Computed values

| Formula | Symmetry | Functional | Result |
|---|---|---|---|
| CsSrCl3 | P4/mbm | mBEEF | volume of the conventional unit cell (Z = 2) 365.6 Å³; volume per atom 36.56 Å³ |
| TaMo5Mn2Ru4 | I4mm | DFT-PBEsol | volume of the conventional unit cell (Z = 2) 338.0 Å³ |
| NiAs-type NiTe | P63/mmc | DFT-PBE | volume of the conventional unit cell (4 atoms) 73.90 Å³ |
| Cd2ZnS3 | Cc | r2SCAN+rVV10 | volume of the conventional unit cell (24 atoms) 550.6 Å³ |
| Bi2Se3 | C2/m | DFT (LDA) | volume of the conventional unit cell 273.2 Å³; number of atoms in the cell 10; volume per atom 27.32 Å³ |
| HfSn | P2<sub>1</sub>3, cubic | DFT-PBEsol | volume of the conventional unit cell (Z = 4) 175.3 Å³; volume per atom 21.91 Å³ |
| CoIrAl2 | Fm-3m | DFT-PBE | volume of the conventional unit cell 204.7 Å³; number of formula units Z 4 |
| Tm<sub>2</sub>TeS<sub>2</sub> | Immm, orthorhombic | DFT-r2SCAN | volume of the conventional unit cell (Z = 2) 287.5 Å³ |
| Mg<sub>2</sub>ZrGeO<sub>6</sub> | R3, rhombohedral | SevenNet-0 (machine-learned potential) | volume of the conventional unit cell (hexagonal axes, Z = 3) 330.4 Å³ |
| Mo<sub>2</sub>NH | I4<sub>1</sub>/amd, tetragonal | DFT-r2SCAN | volume of the conventional unit cell (16 atoms) 150.4 Å³ |
| B8 MgTe | - | DFT-r2SCAN | volume of the conventional unit cell 105.0 Å³; number of atoms in the cell 4 |
| LaLuS3 | P3m1 | PET-OMat-S (machine-learned potential) | volume of the conventional unit cell 122.9 Å³; number of formula units Z 1 |
| PtTeSe | P21 | r2SCAN+D3 | volume of the conventional unit cell (6 atoms) 151.3 Å³ |
| Ir<sub>3</sub>Ga | I4/mcm, tetragonal | DFT-PBEsol | volume of the conventional unit cell 225.6 Å³; number of atoms in the cell 16; volume per atom 14.10 Å³ |
| Os<sub>3</sub>Ga | P6<sub>3</sub>/mmc, hexagonal | DFT-PBE | volume of the conventional unit cell (8 atoms) 115.6 Å³ |
| rock-salt LiBr | Fm-3m | DFT-r2SCAN | volume of the conventional unit cell 164.6 Å³; number of atoms in the cell 8; volume per atom 20.58 Å³ |
| La<sub>2</sub>Ni<sub>3</sub>GaSi<sub>4</sub> | P-4m2, tetragonal | DFT-r2SCAN | volume of the conventional unit cell (10 atoms) 165.9 Å³ |
| Ga<sub>2</sub>Al<sub>2</sub>P<sub>3</sub>As | R3m, rhombohedral | DFT-PBE | volume of the conventional unit cell (hexagonal axes) 516.6 Å³; number of atoms in the cell 24; volume per atom 21.53 Å³ |
| B<sub>5</sub>NP<sub>2</sub>As<sub>2</sub> | R3m, rhombohedral | DFT-PBEsol | volume of the conventional unit cell (hexagonal axes) 337.6 Å³; number of formula units Z 3 |
| MoRh2Zn | Pmmm | optB86b-vdW | volume of the conventional unit cell (4 atoms) 56.44 Å³ |
| Sr6CdHf(BO3)6 | R-3 | DFT-r2SCAN | volume of the conventional unit cell (hexagonal axes, 96 atoms) 1207 Å³ |
| GdNi<sub>2</sub>Ga<sub>2</sub>Al | P6/mmm, hexagonal | PBE+U | volume of the conventional unit cell 289.1 Å³; number of atoms in the cell 18 |
| Mg<sub>3</sub>Sc<sub>2</sub>Os | P4/mmm, tetragonal | r2SCAN+SOC | volume of the conventional unit cell (Z = 1) 126.1 Å³; volume per atom 21.02 Å³ |
| Er<sub>2</sub>Os<sub>2</sub>Al | Immm, orthorhombic | DFT-r2SCAN | volume of the conventional unit cell (Z = 2) 199.4 Å³; volume per atom 19.94 Å³ |